DFT results

Calculations on the Tm_In defect in In₂SnO₅ (Cmcm) (in the growth that favours it most) with r2SCAN with HSE06 band edges yield a formation energy with Fermi level in mid gap of 0.18 eV.
With r2SCAN+SOC, we obtain for Tl₃BSe₃ (P2₁/m) (remark: The undoped crystal's own electrons and holes change the coefficient by 10 μV/K or more up to 10¹⁸ per cm³ at 900 K, and the second set's often at heavier doping and lower temperature too. Those values hang on the gap, and on giving electrons and holes the same relaxation time. r2SCAN usually makes a gap too narrow. HSE06 gives these bands a gap of 1.10 eV) a undoped carriers of each sign (600 K) of 8.6e+15 per cm³ and a undoped carriers of each sign (900 K) of 3.6e+17 per cm³.
Calculations on scandium orthoarsenate (ScAsO₄) (P2₁/c) with DFT (r2SCAN) yield a volume of 10.4 Å³ per atom.
Calculations on Sc2Mo6O21 (R-3) with DFT (r2SCAN) yield a shear modulus of 15 GPa and a Young's modulus of 35 GPa.